Y2CBr2 (R-3m, #166) by HSE06+D3(BJ) -> volume of the conventional unit cell (hexagonal axes) 339.1 Å³, number of formula units Z 3
ZrNb2Mo2 (Cmcm, #63) by r²SCAN -> volume of the conventional unit cell 355.0 Å³, number of formula units Z 4
C15 TaCo2 (Fd-3m, #227) by revPBE -> volume of the conventional unit cell (24 atoms) 308.6 Å³
CuIn3P2S2 (P-4m2, #115) by r²SCAN -> volume of the conventional unit cell (Z = 1) 187.7 Å³